At the r²SCAN + spin-orbit coupling level, triclinic C12H14N2O3S (space group P-1) shows a valence-band spin splitting Δ_v of 0.00 meV, a valence-band spin-splitting strength α_v of 0.00 eV Å, a conduction band spin-splitting energy of 0.00 meV and a conduction-band spin-splitting coefficient α of 0.00 eV Å. According to r²SCAN + spin-orbit coupling, monoclinic Mg3PdO8B2 (space group C2/m) has a valence-band spin splitting Δ_v of 0.00 meV, a valence-band spin-splitting strength α_v of 0.00 eV Å, a conduction band spin-splitting energy of 0.00 meV and a conduction-band spin-splitting coefficient α of 0.00 eV Å. At the r²SCAN + spin-orbit coupling level, orthorhombic KGe3AsP2 (space group Pmc21) shows a valence-band spin splitting Δ_v of 2 meV and a conduction band spin-splitting energy of 0.00 meV. According to r²SCAN + spin-orbit coupling, monoclinic Cu2AcKH6 (space group C2/c) has a valence-band spin splitting Δ_v of 0.00 meV, a valence-band spin-splitting strength α_v of 0.00 eV Å, a conduction band spin-splitting energy of 0.00 meV and a conduction-band spin-splitting coefficient α of 0.00 eV Å. At the r²SCAN + spin-orbit coupling level, CsAsS (space group C2/m) shows a valence-band spin splitting Δ_v of 0.00 meV, a valence-band spin-splitting strength α_v of 0.00 eV Å, a conduction band spin-splitting energy of 0.00 meV and a conduction-band spin-splitting coefficient α of 0.00 eV Å. According to r²SCAN + spin-orbit coupling, AgTeS (space group P1) has a valence-band spin splitting Δ_v of 62 meV and a conduction band spin-splitting energy of 96 meV. According to r²SCAN + spin-orbit coupling, trigonal RhNaK2H6 (space group P-3m1) has a valence-band spin splitting Δ_v of 0.00 meV, a valence-band spin-splitting strength α_v of 0.00 eV Å, a conduction band spin-splitting energy of 0.00 meV and a conduction-band spin-splitting coefficient α of 0.00 eV Å. At the r²SCAN + spin-orbit coupling level, monoclinic AlTeI (space group C2/m) shows a valence-band spin splitting Δ_v of 0.00 meV, a valence-band spin-splitting strength α_v of 0.00 eV Å, a conduction band spin-splitting energy of 0.00 meV and a conduction-band spin-splitting coefficient α of 0.00 eV Å. According to r²SCAN + spin-orbit coupling, monoclinic NpTl3Rb2O6 (space group C2/m) has a valence-band spin splitting Δ_v of 0.00 meV, a valence-band spin-splitting strength α_v of 0.00 eV Å, a conduction band spin-splitting energy of 0.00 meV and a conduction-band spin-splitting coefficient α of 0.00 eV Å. According to r²SCAN + spin-orbit coupling, monoclinic C15H16Cl4S2Sn (space group C2/c) has a valence-band spin splitting Δ_v of 0.00 meV, a valence-band spin-splitting strength α_v of 0.00 eV Å, a conduction band spin-splitting energy of 0.00 meV and a conduction-band spin-splitting coefficient α of 0.00 eV Å. At the r²SCAN + spin-orbit coupling level, monoclinic C12H8B2Br2O2 (space group P21/c) shows a valence-band spin splitting Δ_v of 0.00 meV, a valence-band spin-splitting strength α_v of 0.00 eV Å, a conduction band spin-splitting energy of 0.00 meV and a conduction-band spin-splitting coefficient α of 0.00 eV Å. According to r²SCAN + spin-orbit coupling, triclinic Au3Ag5S4 (space group P1) has a valence-band spin splitting Δ_v of 15 meV, a valence-band spin-splitting strength α_v of 0.14 eV Å and a conduction band spin-splitting energy of 27 meV. According to r²SCAN + spin-orbit coupling, orthorhombic In6Br5Cl (space group Immm) has a valence-band spin splitting Δ_v of 0.00 meV, a valence-band spin-splitting strength α_v of 0.00 eV Å, a conduction band spin-splitting energy of 0.00 meV and a conduction-band spin-splitting coefficient α of 0.00 eV Å. At the r²SCAN + spin-orbit coupling level, MoOCl4 (space group P-1) shows a valence-band spin splitting Δ_v of 0.00 meV, a valence-band spin-splitting strength α_v of 0.00 eV Å, a conduction band spin-splitting energy of 0.00 meV and a conduction-band spin-splitting coefficient α of 0.00 eV Å. At the r²SCAN + spin-orbit coupling level, orthorhombic CuCaRb2Cl5 (space group Cmc21) shows a valence-band spin splitting Δ_v of 6 meV, a valence-band spin-splitting strength α_v of 0.13 eV Å and a conduction band spin-splitting energy of 0.00 meV. At the r²SCAN + spin-orbit coupling level, trigonal InCu2LaO4 (space group P-3m1) shows a valence-band spin splitting Δ_v of 0.00 meV, a valence-band spin-splitting strength α_v of 0.00 eV Å, a conduction band spin-splitting energy of 0.00 meV and a conduction-band spin-splitting coefficient α of 0.00 eV Å. At the r²SCAN + spin-orbit coupling level, monoclinic Au2GeTe2 (space group P21/c) shows a valence-band spin splitting Δ_v of 0.00 meV, a valence-band spin-splitting strength α_v of 0.00 eV Å, a conduction band spin-splitting energy of 0.00 meV and a conduction-band spin-splitting coefficient α of 0.00 eV Å. At the r²SCAN + spin-orbit coupling level, tetragonal BiCa2Ba2PO (space group I4mm) shows a valence-band spin splitting Δ_v of 0.00 meV, a valence-band spin-splitting strength α_v of 0.19 eV Å, a conduction band spin-splitting energy of 0.00 meV and a conduction-band spin-splitting coefficient α of 0.18 eV Å. According to r²SCAN + spin-orbit coupling, orthorhombic SnCuYS3 (space group Cmcm) has a valence-band spin splitting Δ_v of 0.00 meV, a valence-band spin-splitting strength α_v of 0.00 eV Å, a conduction band spin-splitting energy of 0.00 meV and a conduction-band spin-splitting coefficient α of 0.00 eV Å. According to r²SCAN + spin-orbit coupling, rhombohedral W2Zn2SrRa3O12 (space group R3m) has a valence-band spin splitting Δ_v of 0.00 meV and a conduction band spin-splitting energy of 0.00 meV. At the r²SCAN + spin-orbit coupling level, monoclinic SnTi3O8 (space group P2) shows a valence-band spin splitting Δ_v of 0.00 meV and a conduction band spin-splitting energy of 0.00 meV. At the r²SCAN + spin-orbit coupling level, triclinic NaSb5O8 (space group P-1) shows a valence-band spin splitting Δ_v of 0.00 meV, a valence-band spin-splitting strength α_v of 0.00 eV Å, a conduction band spin-splitting energy of 0.00 meV and a conduction-band spin-splitting coefficient α of 0.00 eV Å. According to r²SCAN + spin-orbit coupling, orthorhombic InBa3P3 (space group Pnma) has a valence-band spin splitting Δ_v of 0.00 meV, a valence-band spin-splitting strength α_v of 0.00 eV Å, a conduction band spin-splitting energy of 0.00 meV and a conduction-band spin-splitting coefficient α of 0.00 eV Å. According to r²SCAN + spin-orbit coupling, monoclinic ordered K1.5Na0.5ZrTe3 (space group C2/m) has a valence-band spin splitting Δ_v of 0.00 meV, a valence-band spin-splitting strength α_v of 0.00 eV Å, a conduction band spin-splitting energy of 0.00 meV and a conduction-band spin-splitting coefficient α of 0.00 eV Å. At the r²SCAN + spin-orbit coupling level, Cd2ZnTe3 (space group Cc) shows a valence-band spin splitting Δ_v of 0.00 meV and a conduction band spin-splitting energy of 0.00 meV. According to r²SCAN + spin-orbit coupling, orthorhombic In2Sr5As6 (space group Pbam) has a valence-band spin splitting Δ_v of 0.00 meV, a valence-band spin-splitting strength α_v of 0.00 eV Å, a conduction band spin-splitting energy of 0.00 meV and a conduction-band spin-splitting coefficient α of 0.00 eV Å. At the r²SCAN + spin-orbit coupling level, monoclinic Zn2SrRb2Se4 (space group C2/m) shows a valence-band spin splitting Δ_v of 0.00 meV, a valence-band spin-splitting strength α_v of 0.00 eV Å, a conduction band spin-splitting energy of 0.00 meV and a conduction-band spin-splitting coefficient α of 0.00 eV Å. According to r²SCAN + spin-orbit coupling, monoclinic C10H22Cl4Cu2N2 (space group P21/c) has a valence-band spin splitting Δ_v of 0.00 meV, a valence-band spin-splitting strength α_v of 0.00 eV Å, a conduction band spin-splitting energy of 0.00 meV and a conduction-band spin-splitting coefficient α of 0.00 eV Å. According to r²SCAN + spin-orbit coupling, tetragonal InAuS2 (space group I-42m) has a valence-band spin splitting Δ_v of 150 meV and a conduction band spin-splitting energy of 0.00 meV. At the r²SCAN + spin-orbit coupling level, monoclinic IrNbSe4 (space group Cm) shows a valence-band spin splitting Δ_v of 130 meV, a conduction band spin-splitting energy of 4 meV and a conduction-band spin-splitting coefficient α of 0.23 eV Å. According to r²SCAN + spin-orbit coupling, La4O4S3 (space group Amm2) has a valence-band spin splitting Δ_v of 0.00 meV, a conduction band spin-splitting energy of 0.00 meV and a conduction-band spin-splitting coefficient α of 0.06 eV Å. At the r²SCAN + spin-orbit coupling level, monoclinic K2Sb2SO4F6 (space group P21/c) shows a valence-band spin splitting Δ_v of 0.00 meV, a valence-band spin-splitting strength α_v of 0.00 eV Å, a conduction band spin-splitting energy of 0.00 meV and a conduction-band spin-splitting coefficient α of 0.00 eV Å.